Q: What does r²SCAN+rVV10 shifted to the HSE06 gap give for RhAt3 (C2/m)?
A: The refractive index at 589 nm (nearly perpendicular to the ab plane) is 3.78, the refractive index at 589 nm (at 6° from a) is 4.32 and the refractive index at 589 nm (along b) is 4.55.

Q: What does r²SCAN+rVV10 give for LaAt4 (P-1, No. 2)?
A: The energy above hull is 28 meV/atom, the density is 7.08 g/cm³ and the formation energy with spin-orbit coupling is -1.050 eV/atom.

Q: What does r²SCAN+rVV10 give for a (010)-oriented surface of strontium zirconium oxide (Sr2ZrO4) (Pbam, No. 55) (5.1 Å film)?
A: The calculated band gap is 3.0 eV.

Task: estimate the r²SCAN+rVV10 result for wurtzite-kesterite Ag2ZnSiS4 (010) on a hexagonal SrTa4O11 (10-12) substrate.
Answer: shortest distance across 1.89 Å

Q: What does DFT-r2SCAN give for a (10-14)-oriented surface of palladium ruthenium oxide (Pd3RuO8) (R-3m, No. 166)?
A: The surface energy is 0.9 J/m2.

Task: estimate the HSE12s result for intermetallic ZrRhPt (P6_3/mmc, No. 194).
Answer: lowest optical phonon at the zone centre (negative if imaginary) 67.31 cm⁻¹

Task: estimate the DFT-HSE06 result for intermetallic MnCo5 (P4/mmm, No. 123).
Answer: density of states within about 0.2 eV of the Fermi level 0.288 states/eV per atom, spin polarisation near the Fermi level -30.99 % and largest spin moment on one atom 3.683 μB

Task: estimate the PBEsol+D3(BJ) result for sodium silver chloride (NaAg4Cl5) (I4/mmm, No. 139).
Answer: calculated band gap 1.2 eV

Task: estimate the r²SCAN+rVV10 result for Rb2AgICl4 (C2/c, No. 15).
Answer: nearest neighbours (Ag–Cl) 2.38 Å, nearest neighbours (I–Cl) 2.56 Å and nearest neighbours (Rb–Cl) 3.11 Å

Task: estimate the DFT-r2SCAN result for intermetallic Ag3ZnAl3 (R3m, No. 160).
Answer: permittivity at 633 nm (ε1) -20 and permittivity at 633 nm (ε2) 35

Q: What does DFT-r2SCAN give for intermetallic Y2PtCu3Al4 (P-4m2, No. 115)?
A: The resistivity times mean free path along worst axis is 18.6 ×10⁻¹⁶ Ω m².

Q: What does DFT-r2SCAN give for stannite-type Cu2CdSiTe4?
A: The electronic permittivity by r2SCAN is 10.82.

Task: estimate the r²SCAN+rVV10 result for Rb2Yb2SbP (P4mm).
Answer: volume 35 Å³/atom

Task: estimate the r²SCAN+U result for lithium vanadium oxide (LiV6O13) (C2/m, No. 12).
Answer: magnetisation 0.26 T and spin polarisation at Fermi level 100 %

Task: estimate the PBEsol+SOC result for intermetallic Ti3CuRh2 (P4/mmm, No. 123).
Answer: density of states within about 0.2 eV of the Fermi level 1.141 states/eV per atom

Q: What does r²SCAN+D3 give for lillianite Pb3Bi2S6?
A: The formation energy is -0.6 eV/atom.

Task: estimate the DFT-r2SCAN result for Y6P3Se2S (C2/m, No. 12).
Answer: colour CIELAB (L*) 44, colour CIELAB (a*) -9, colour CIELAB (b*) -20 and colour CIELAB (C*) 21

Q: What does LAK give for the neutral point defect Ru(Al) (8-fold site) in intermetallic Ru3PtAl4 (R-3m, No. 166) (32-atom cell, from the pure elements) (remark: doubtful: it includes the strain energy of another functional's geometry)?
A: The formation energy is 3.4 eV.

Task: estimate the DFT-r2SCAN result for lanthanum rhodium phosphide (LaRhP) (I4_1md, No. 109).
Answer: resistivity times mean free path along worst axis 29.4 ×10⁻¹⁶ Ω m²

Task: estimate the DFT-r2SCAN result for intermetallic Y4RhSn8 (Pmm2, No. 25).
Answer: mean Bader charge (Y) 1.59 e, mean Bader charge (Rh) -1.24 e and mean Bader charge (Sn) -0.64 e

Task: estimate the DFT-r2SCAN result for Cu4O(PO4)2 (P-1, No. 2).
Answer: hole mass (at 14° from [101]) 6.9 m_e, hole mass (at 13° from [1−1−1]) 14 m_e and hole mass (at 21° from b) 24 m_e

Q: What does r²SCAN+rVV10 give for cubic ThN (110) on a cuprite Cu2O (110) substrate?
A: The shortest distance across is 1.96 Å.

Task: estimate the r²SCAN with spin–orbit coupling result for barium phosphide (BaP10) (Cmc2_1, No. 36).
Answer: undoped Seebeck coefficient (b, 900 K) -166 μV/K

Q: What does r²SCAN+rVV10 give for hexagonal NdGa2 (10-11) on a hexagonal LaSeF (10-12) substrate (remark: this method failed a lab check: work of separation)?
A: The work of separation is 1.12 J/m².

Task: estimate the DFT-r2SCAN result for tungsten germanide (WGe2) (I4/mmm, No. 139).
Answer: rms displacement at 298 K (W, c) 0.051 Å, rms displacement at 298 K (W, perpendicular to c) 0.052 Å, rms displacement at 298 K (Ge, c) 0.058 Å and rms displacement at 298 K (Ge, perpendicular to c) 0.062 Å

Q: What does r²SCAN with HSE06 band edges give for Tb on Sm's site in Sm2O2(CN2) (P-3m1) (remark: 4f levels left out)?
A: The transition level above valence band (0/-1) is 4.82 eV, the transition level below conduction band (0/-1) is 0.22 eV, the transition level above valence band (-1/-2) is 5.04 eV and the transition level below conduction band (-1/-2) is 0.01 eV.

Q: What does r²SCAN with HSE06 band edges give for the point defect V(Mo) in bismuth molybdenum oxide (Bi10Mo3O24) (C2, No. 5) (site 4c at 0.13 0.96 0.93, in the growth that favours it most) (remark: further charges may be stable; From another starting structure this defect rearranged the whole cell, so a lower form exists, its energies are upper limits, and its levels may be wrong)?
A: The formation energy with Fermi level at valence band top (charge +1) is 3.66 eV, the formation energy with Fermi level at valence band top (charge 0) is 5.11 eV, the formation energy with Fermi level at valence band top (charge -1) is 6.54 eV, the formation energy with Fermi level at valence band top (charge -2) is 8.07 eV, the formation energy with Fermi level at valence band top (charge -3) is 9.99 eV and the formation energy with Fermi level at valence band top (charge -4) is 12.15 eV.

Q: What does DFT-HSE06 give for Sb3AsTe6 (P2_1/m, No. 11)?
A: The calculated band gap is 0.4 eV.

Q: What does PBEsol on HSE06 bands give for electrons in 3C-SiC (F-43m) (remark: The power factor isn't converged with the carriers' mesh of wavevectors)?
A: The highest phonon energy is 121 meV.

Q: What does DFT-r2SCAN give for the (010) surface of Ag3In2(PO4)3 (C2/c) (ending in half a plane of Ag4O4 over 2 O)?
A: The surface energy is 0.8 J/m2.

Q: What does r²SCAN+rVV10 give for CdBr2Cl3 (P1) (no spin)?
A: The volume is 28 Å³/atom.

Q: What does r²SCAN+rVV10 give for a (001)-oriented surface of Bi3AsS6 (P2_1/m, No. 11) (outermost layer S, subsurface Bi and S, from the bulk band edges)?
A: The surface ionization energy is 5.5 eV.